First-principles data

1. amorphous Zn58Sn24Mg18 oxide: r2SCAN+rVV10 (remark: a learned potential made the glass) vibrational entropy at 300 K 2.56 k_B per atom, zero-point energy 62.8 meV/atom
2. La2CoGe3 (Fmmm): r2SCAN energy above hull 8 meV/atom, cohesive energy 4.78 eV/atom, states at Fermi level 0.21 per eV per atom, unenhanced Sommerfeld coefficient 2.94 mJ/(mol K²), density 6.81 g/cm³
3. Cs2AuH5 (I4mm): r2SCAN vibrational entropy (50 K) 58.4 J/(mol K), vibrational entropy (100 K) 107.2 J/(mol K), vibrational entropy (200 K) 166.4 J/(mol K), vibrational entropy (298 K) 209.6 J/(mol K), vibrational entropy (600 K) 305.6 J/(mol K), vibrational entropy (1000 K) 391.2 J/(mol K)
4. Sc2Ru5P3 (Cmc2_1): r2SCAN energy above hull 76 meV/atom, cohesive energy 5.84 eV/atom, states at Fermi level 0.42 per eV per atom, unenhanced Sommerfeld coefficient 9.9 mJ/(mol K²), density 8.08 g/cm³
5. La2Pt3AgGe4 (P-4m2): r2SCAN energy above hull 14 meV/atom, cohesive energy 5.24 eV/atom, states at Fermi level 0.45 per eV per atom, unenhanced Sommerfeld coefficient 10.5 mJ/(mol K²), density 10.58 g/cm³, formation energy with spin-orbit coupling -0.902 eV/atom
6. MgSb2Se4 (R-3m): a learned potential, harmonic, on a structure that the potential relaxed and DFT didn't ratio of the lowest phonon gap's upper edge to its lower (1 if there is no gap) by a learned potential 1, zero-point energy by a learned potential 23.5 meV per atom, vibrational entropy at 298 K by a learned potential 283.5 J/(mol K)
7. Y3AlO6 (Cmc21): a learned potential, quasi-harmonic to first order, at constant pressure, on a structure that the potential relaxed and DFT didn't heat capacity at constant pressure at 300 K by a learned potential 190 J/(mol K)
8. MgNiP (I4/mmm): PBEsol+DMFT electronic heat capacity coefficient γ 1.728 mJ/(mol K²)
9. ordered La3In0.5Al0.5 (P4/mmm): r2SCAN energy above hull 23 meV/atom, cohesive energy 4.00 eV/atom, states at Fermi level 1.34 per eV per atom, unenhanced Sommerfeld coefficient 12.64 mJ/(mol K²), density 6.35 g/cm³
10. Ni6(P3O10)(P2O7)2 (P2_1/m): r2SCAN+U energy above hull 29 meV/atom, states at Fermi level 0.27 per eV per atom, unenhanced Sommerfeld coefficient 23.7 mJ/(mol K²), density 3.82 g/cm³
11. CuAg2 (I4/mmm): r2SCAN energy above hull 40 meV/atom, cohesive energy 3.17 eV/atom, states at Fermi level 0.27 per eV per atom, unenhanced Sommerfeld coefficient 1.92 mJ/(mol K²), density 10.07 g/cm³
12. Hf2Ir2Co2InSi (P-4m2): PBEsol+DMFT electronic heat capacity coefficient γ 22.744 mJ/(mol K²)
13. LaAg2O4 (C2/c): r2SCAN vibrational entropy (50 K) 14.0 J/(mol K), vibrational entropy (100 K) 48.3 J/(mol K), vibrational entropy (200 K) 114.8 J/(mol K), vibrational entropy (298 K) 168.7 J/(mol K), vibrational entropy (600 K) 278.6 J/(mol K), vibrational entropy (1000 K) 365.4 J/(mol K)
14. Ti4C3N (Pm-3m): r2SCAN energy above hull 0.0 meV/atom, cohesive energy 7.05 eV/atom, states at Fermi level 0.21 per eV per atom, unenhanced Sommerfeld coefficient 4.00 mJ/(mol K²), density 5.04 g/cm³
15. PtIrSi (F-43m): PBEsol lowest optical phonon at the zone centre (negative if imaginary) 188.0 cm⁻¹, mean linear thermal expansion coefficient at 300 K 6.293 10⁻⁶/K, mean Grüneisen parameter at 300 K 1.939, heat capacity at constant pressure at 300 K 68.52 J/(mol K), entropy at 298.15 K 88.41 J/(mol K)
16. RuRhAl2 (P4/mmm): PET-OMAD-S (machine-learned potential) entropy at 298.15 K 98.40 J/(mol K)
17. Y4SiSe3 (Cmmm): r2SCAN energy above hull 3 meV/atom, cohesive energy 5.42 eV/atom, states at Fermi level 0.34 per eV per atom, unenhanced Sommerfeld coefficient 6.48 mJ/(mol K²), density 5.28 g/cm³
18. Y2C2Se (C2/c): r2SCAN energy above hull 33 meV/atom, cohesive energy 6.31 eV/atom, states at Fermi level 0.25 per eV per atom, unenhanced Sommerfeld coefficient 3.00 mJ/(mol K²), density 5.10 g/cm³
19. Y3P2S (P-3m1): r2SCAN energy above hull 11 meV/atom, cohesive energy 5.75 eV/atom, states at Fermi level 0.22 per eV per atom, unenhanced Sommerfeld coefficient 3.12 mJ/(mol K²), density 4.46 g/cm³
20. La4BiSbS2 (P2/m): r2SCAN+rVV10 energy above hull 53 meV/atom, cohesive energy 5.44 eV/atom, states at Fermi level 0.48 per eV per atom, unenhanced Sommerfeld coefficient 8.96 mJ/(mol K²), density 6.54 g/cm³, formation energy with spin-orbit coupling -1.885 eV/atom
21. HfTiAsP (P-6m2): r2SCAN energy above hull 6 meV/atom, cohesive energy 5.61 eV/atom, states at Fermi level 0.31 per eV per atom, unenhanced Sommerfeld coefficient 2.96 mJ/(mol K²), density 7.88 g/cm³, formation energy with spin-orbit coupling -1.288 eV/atom
22. Sr3Ga2NbO9 (P-3m1): r2SCAN energy above hull 57 meV/atom, cohesive energy 5.58 eV/atom, states at Fermi level 0.21 per eV per atom, unenhanced Sommerfeld coefficient 7.2 mJ/(mol K²), density 5.81 g/cm³
23. NbPt7 (Fm-3m): PBEsol+DMFT electronic heat capacity coefficient γ 22.024 mJ/(mol K²)
24. ScZr3N5 (Cmcm): PET-MAD, harmonic, on a structure that the potential relaxed and DFT didn't ratio of the lowest phonon gap's upper edge to its lower (1 if there is no gap) by a learned potential 1, zero-point energy by a learned potential 67.8 meV per atom, vibrational entropy at 298 K by a learned potential 158.4 J/(mol K)
25. BaMg2Ga6 (Immm): r2SCAN energy above hull 53 meV/atom, cohesive energy 2.81 eV/atom, states at Fermi level 0.28 per eV per atom, unenhanced Sommerfeld coefficient 5.94 mJ/(mol K²), density 5.06 g/cm³
26. ordered Mg0.25Cd0.75 (Pm-3m): r2SCAN lowest optical phonon at the zone centre (negative if imaginary) 74.98 cm⁻¹, mean linear thermal expansion coefficient at 300 K 26.10 10⁻⁶/K, mean Grüneisen parameter at 300 K 2.265, heat capacity at constant pressure at 300 K 25.92 J/(mol K), entropy at 298.15 K 46.04 J/(mol K) [experiment: MgCd3 (P63/mmc): heat capacity 28.24 cal/(mol K) (298 K)]
27. HfZn3 (Cmcm): r2SCAN energy above hull 5 meV/atom, cohesive energy 2.93 eV/atom, states at Fermi level 0.34 per eV per atom, unenhanced Sommerfeld coefficient 3.20 mJ/(mol K²), density 9.91 g/cm³, formation energy with spin-orbit coupling -0.236 eV/atom
28. SrCd2Ge2 (I4/mmm): r2SCAN energy above hull 16 meV/atom, cohesive energy 2.70 eV/atom, states at Fermi level 0.41 per eV per atom, unenhanced Sommerfeld coefficient 4.80 mJ/(mol K²), density 6.35 g/cm³ [experiment: density 6.28 g/cm³ (ThCr2Si2 type, X-ray density, X-ray diffraction)]
29. WCr4Pt (F-43m): r2SCAN energy above hull 332 meV/atom, cohesive energy 4.43 eV/atom, states at Fermi level 1.12 per eV per atom, unenhanced Sommerfeld coefficient 15.78 mJ/(mol K²), density 12.79 g/cm³, formation energy with spin-orbit coupling 0.177 eV/atom
30. CaGaIrO6 (P-31c): r2SCAN energy above hull 85 meV/atom, cohesive energy 4.83 eV/atom, states at Fermi level 0.38 per eV per atom, unenhanced Sommerfeld coefficient 8.01 mJ/(mol K²), density 5.86 g/cm³, formation energy with spin-orbit coupling -1.608 eV/atom
31. TiCoNiZn (F-43m): PBEsol+DMFT electronic heat capacity coefficient γ 11.828 mJ/(mol K²)
32. Ni2In3: r2SCAN volume change on forming from the elements -11.88 %, heat of formation -107.50 kJ/mol, energy above competing phases -9.85 kJ/mol, Young's modulus 142.900 GPa, bulk modulus 109.1 GPa, shear modulus 55.7 GPa